1. Cu (100)/Sr2Ge (001) junction: r2SCAN+rVV10 (remark: this method failed a lab check: work of separation) work of separation per unit area 1.58 J/m²
2. Cu2MgSiSe2S2 (#5), calculated at 300 K: DFT-r2SCAN 50% thermal conductivity accumulation frequency at 100 nm grain size 45 cm^-1, 90% thermal conductivity accumulation frequency at 100 nm grain size 107 cm^-1